First-principles data

Sr2MnMoO6 (I4/mmm) was studied in r2SCAN, where its density equals 5.61 g/cm³, its energy above competing phases equals 15 meV/atom, its cohesive energy equals 5.61 eV/atom and its states at Fermi level equals 0.22 per eV per atom. Measurements on Sr2MnMoO6 ((NH4)3FeF6 type, Fm-3m) find a density of 5.516 g/cm³ (X-ray density).
Within r2SCAN, MgNa$_4$Si$_2$Se$_6$ (#5) is found to have a density of 3.50 g/cm³, an energy above competing phases of -15 meV/atom and a cohesive energy of 3.48 eV/atom. Measurements on it find a density of 3.506 g/cm³ (monoclinic, from X-ray cell).